r2SCAN predicts that MgGaF5 (magnesium gallium fluoride) (#71) has an electron density of states mass of 0.52 m_e, an effective density of conduction states at 300 K of 9.5e+18 per cm³, a distance to the next conduction band of 4.44 eV, a hole mass of 3.5 m_e, a hole density of states mass of 3.9 m_e and an effective density of valence states at 300 K of 1.9e+20 per cm³.

r2SCAN+D3(BJ)-ATM predicts that a Cl_F center (2-fold site) in BaYF5 (barium yttrium fluoride) (#15) (substitution level 1/20) has a calculated widest gap near the Fermi level of 7.333 eV and a calculated gap between filled and empty levels of 7.333 eV.

r2SCAN predicts that intermetallic CaCdGa3 (#119) has a volume of 20.9 Å³ per atom.

r2SCAN+rVV10 gives ordered Mg0.5Cd0.5GeAs2 (#82) an electron mass (in the ab plane) of 0.078 m_e and an electron mass (along c) of 0.076 m_e.

r2SCAN gives intermetallic Hf2Ti3Cu2 (#160) a shear modulus of 45.5 GPa, a Young's modulus of 122 GPa, a Poisson ratio of 0.34, a density of 8.77 g/cm³, a hydrostatic bulk modulus of 124 GPa and a universal anisotropy index of 0.65.

r2SCAN+rVV10 gives Cs4MnS4 (cesium manganese sulfide) (#137) an energy above hull of 56 meV/atom, a cohesive energy of 3.32 eV/atom and a density of 3.73 g/cm³.

r2SCAN+rVV10, with independent particles gives LuPdP (lutetium palladium phosphide) (#62) a film's extinction coefficient k at 193 nm of 1.72 and a film's refractive index n at 193 nm of 2.07.

r2SCAN gives lanthanum trialuminide (#194) a colour CIELAB (L*) of 84, a colour CIELAB (a*) of 2, a colour CIELAB (b*) of 1 and a colour CIELAB (C*) of 2.

r2SCAN+rVV10 gives CsMgAuS2 (Cmme) an elastic constant (C11) of 54.5 GPa, an elastic constant (C12) of 9.6 GPa, an elastic constant (C13) of 17.8 GPa, an elastic constant (C22) of 46.7 GPa, an elastic constant (C23) of 25.3 GPa and an elastic constant (C33) of 45.4 GPa.

HSE06 predicts that strontium stannate (#148) has a calculated band gap of 4.54 eV. Measurements on SrSnO3 (orthorhombic perovskite, Pnma) find a band gap of 4.27 eV (indirect).

r2SCAN gives AuSb (gold antimonide) (#194) a volume of 23.7 Å³ per atom.

SevenNet-l3i5 (machine-learned potential) gives intermetallic CeZnMg (#194) a bulk modulus of 42 GPa.

r2SCAN+rVV10 shifted to the HSE06 gap predicts that Fr2AuSbCl6 (#225) has a refractive index at long wavelengths of 2.40, an electronic permittivity of 5.74, a refractive index at 589 nm of 3.18, an onset of direct absorption at 1 per μm of 2.29 eV, a calculated onset above band gap of 1.35 eV and an onset of direct absorption at 10 per μm of 2.29 eV.

r2SCAN with HSE06 band edges gives N on O's site in RbTmP4O12 (P21/c) (site 4e at 0.27 0.05 0.6, in the growth that favours it most) (remark: further charges may be stable) a formation energy with Fermi level at valence band top (charge 0) of 2.24 eV and a formation energy with Fermi level at valence band top (charge -1) of 4.86 eV.

vdW-DF-cx predicts that TiTa3S8 (titanium tantalum sulfide) (#164) has a formation energy of -1.19 eV per atom.

r2SCAN predicts that Zr5ZnSb3 (P63/mcm) has a shear modulus of 75.2 GPa, a Young's modulus of 187 GPa, a Poisson ratio of 0.24, a density of 7.80 g/cm³, a hydrostatic bulk modulus of 122 GPa and a universal anisotropy index of 0.09.